Computed values

compound; space group; system; functional; result
Ca2FeTcO6; P21/c; -; DFT (r2SCAN); "largest local moment 3.69 μB; volume magnetization μ0M 0.00 T; magnitude of the spin polarisation P at the Fermi energy 0.0 %"
Ba2CuReO6; C2/c; no spin; DFT (r2SCAN); theoretical lowest direct bandgap 0.26 eV
LiBC2O6; C2221; -; hybrid DFT (HSE06); theoretical lowest direct bandgap 8.07 eV
HfTiAl; P63/mmc; -; PBEsol with the coupling to phonons; linear specific heat coefficient 8.89 mJ/(mol K²)